ZrH2P2O6 (#164) by r²SCAN+D4 → conventional cell volume (Z = 1) 138.1 Å³